{"formula": "TiNbMoAl", "sg": "P4mm, tetragonal", "xc": "r²SCAN", "lowest optical phonon at the zone centre (negative if imaginary) [cm⁻¹]": 156.8}
{"formula": "Co4Ti3Al", "sg": "Im-3m, cubic", "case": "in the Co4Ti3Fe lattice", "xc": "r²SCAN", "lowest optical phonon at the zone centre (negative if imaginary) [cm⁻¹]": 177.2}
{"formula": "ordered Ga0.6Al0.4As0.2P0.8", "sg": "Imm2, orthorhombic", "xc": "PET-OMat-S (machine-learned potential)", "lowest optical phonon at the zone centre (negative if imaginary) [cm⁻¹]": 71.13}
{"formula": "LuMoO4Br", "sg": "P-1, triclinic", "xc": "GGA-PBEsol", "lowest optical phonon at the zone centre (negative if imaginary) [cm⁻¹]": 46.26}
{"formula": "CsKPdSi2", "sg": "P-6m2", "xc": "HSE06", "lowest optical phonon at the zone centre (negative if imaginary) [cm⁻¹]": 21.75}
{"formula": "Mg3Sc3Zn2Al", "sg": "P-62m, hexagonal", "xc": "HSEsol", "lowest optical phonon at the zone centre (negative if imaginary) [cm⁻¹]": 97.48}
{"formula": "Ca3MgO4", "sg": "Cmmm, orthorhombic", "case": "uniaxial strain ε = -0.8% along [001]", "xc": "r²SCAN", "lowest optical phonon at the zone centre (negative if imaginary) [cm⁻¹]": 146.4, "mean electronic relative permittivity": 3.479, "long-wavelength refractive index (mean over directions)": 1.865}
{"formula": "delta-gallium monoselenide", "sg": "P6_3mc, hexagonal", "case": "uniaxial strain ε = -1% along [1-100]", "xc": "PET-OMat-S+D3(BJ) (machine-learned potential)", "lowest optical phonon at the zone centre (negative if imaginary) [cm⁻¹]": 12.35}
{"formula": "ordered Sr2Si0.5Ge0.5O4", "sg": "F222, orthorhombic", "xc": "HSE06", "lowest optical phonon at the zone centre (negative if imaginary) [cm⁻¹]": 72.73}
{"formula": "ZrTi2C", "sg": "Cmmm, orthorhombic", "xc": "PET-OMat-S (machine-learned potential)", "lowest optical phonon at the zone centre (negative if imaginary) [cm⁻¹]": 149.9}
{"formula": "Sc6WO12", "sg": "R-3", "xc": "HSE06", "lowest optical phonon at the zone centre (negative if imaginary) [cm⁻¹]": 135.0}
{"formula": "AuS2Cl", "sg": "C2221", "xc": "HSE06+D3", "lowest optical phonon at the zone centre (negative if imaginary) [cm⁻¹]": 45.15}
{"formula": "BeAg2TiSe4", "sg": "I-42m, tetragonal", "case": "in the BeAg2TiS4 lattice", "xc": "GGA-PBEsol", "lowest optical phonon at the zone centre (negative if imaginary) [cm⁻¹]": -52.09}
{"formula": "ordered ZrI0.5Cl0.5Br2", "sg": "Pm, monoclinic", "xc": "r2SCAN+D3(BJ)", "lowest optical phonon at the zone centre (negative if imaginary) [cm⁻¹]": 41.94}
{"formula": "MnPtO3", "sg": "R-3, rhombohedral", "xc": "MACE-MPA-0 (machine-learned potential)", "lowest optical phonon at the zone centre (negative if imaginary) [cm⁻¹]": 128.0}
{"formula": "CsNaHgF6", "sg": "P3m1, trigonal", "xc": "PET-MAD-S 1.6 (machine-learned potential)", "lowest optical phonon at the zone centre (negative if imaginary) [cm⁻¹]": -81.63}
{"formula": "CsRb2SbF6", "sg": "R3, rhombohedral", "xc": "HSE06", "lowest optical phonon at the zone centre (negative if imaginary) [cm⁻¹]": 60.36}
{"formula": "In2AlAsSb2", "sg": "P3m1", "case": "+2% biaxial strain in the (0001) plane, other dimensions held", "xc": "PET-OMat-S (machine-learned potential)", "lowest optical phonon at the zone centre (negative if imaginary) [cm⁻¹]": 21.98}
{"formula": "AuIn2", "sg": "Fm-3m", "case": "+1% biaxial strain in the (110) plane", "xc": "r²SCAN", "lowest optical phonon at the zone centre (negative if imaginary) [cm⁻¹]": 109.8}
{"formula": "ordered TiPtGe0.5Si0.5", "sg": "P-4m2, tetragonal", "xc": "PET-OMAD-S (machine-learned potential)", "lowest optical phonon at the zone centre (negative if imaginary) [cm⁻¹]": 105.0}
{"formula": "SrZn2P2", "sg": "P-3m1, trigonal", "xc": "GGA-PBEsol", "lowest optical phonon at the zone centre (negative if imaginary) [cm⁻¹]": 82.52, "mean lattice thermal conductivity at 300 K [W/(m K)]": 8.703, "lattice thermal conductivity across the c axis at 300 K [W/(m K)]": 10.15, "lattice thermal conductivity along the c axis at 300 K [W/(m K)]": 5.810, "mean lattice thermal conductivity at 300 K with a single isotope of each element [W/(m K)]": 9.210}
{"formula": "Mg2LiInSe4", "sg": "Cm", "xc": "r²SCAN", "lowest optical phonon at the zone centre (negative if imaginary) [cm⁻¹]": 49.61, "mean electronic relative permittivity": 4.836, "long-wavelength refractive index (mean over directions)": 2.199}
{"formula": "ZrNi4Au", "sg": "F-43m", "xc": "HISS", "lowest optical phonon at the zone centre (negative if imaginary) [cm⁻¹]": 129.6}
{"formula": "BaSi6N8O", "sg": "Imm2, orthorhombic", "case": "biaxial ε_∥ = -3.6%, (001) plane", "xc": "r²SCAN", "lowest optical phonon at the zone centre (negative if imaginary) [cm⁻¹]": 82.88, "mean electronic relative permittivity": 3.994, "long-wavelength refractive index (mean over directions)": 1.998}
{"formula": "HfZrTiS6", "sg": "Cm, monoclinic", "case": "uniaxial strain ε = +2.4% along [010]", "xc": "PET-OMAD-S+D3(BJ) (machine-learned potential)", "lowest optical phonon at the zone centre (negative if imaginary) [cm⁻¹]": 61.12}
{"formula": "MnRh2Al3", "sg": "P4/mmm, tetragonal", "case": "biaxial ε_∥ = -1.5%, (001) plane", "xc": "SevenNet-0 (machine-learned potential)", "lowest optical phonon at the zone centre (negative if imaginary) [cm⁻¹]": 101.2}
{"formula": "ordered GeS0.5Se1.5", "sg": "Pm, monoclinic", "case": "in the Hf2SSe3 lattice", "xc": "r2SCAN+D3(BJ)", "lowest optical phonon at the zone centre (negative if imaginary) [cm⁻¹]": 67.89}
{"formula": "NiGeN2", "sg": "P6_3/mmc, hexagonal", "xc": "HSE06", "lowest optical phonon at the zone centre (negative if imaginary) [cm⁻¹]": 63.88}
{"formula": "chalcopyrite magnesium silicon arsenide", "case": "at p = 0.5 GPa", "xc": "GGA-PBEsol", "lowest optical phonon at the zone centre (negative if imaginary) [cm⁻¹]": 69.66}
{"formula": "Ga3BP4", "sg": "R3m, rhombohedral", "xc": "GFN1-xTB (tight binding)", "lowest optical phonon at the zone centre (negative if imaginary) [cm⁻¹]": 59.88}
{"formula": "ordered Ga0.2Al0.8As0.2Sb0.8", "sg": "R3m, rhombohedral", "case": "biaxial ε_∥ = +1.5%, (0001) plane", "xc": "PET-MAD-S 1.6 (machine-learned potential)", "lowest optical phonon at the zone centre (negative if imaginary) [cm⁻¹]": 36.26}
{"formula": "aluminium trichloride (AlCl3)", "sg": "R-3, rhombohedral", "case": "at p = 3 GPa", "xc": "LDA", "lowest optical phonon at the zone centre (negative if imaginary) [cm⁻¹]": 133.7}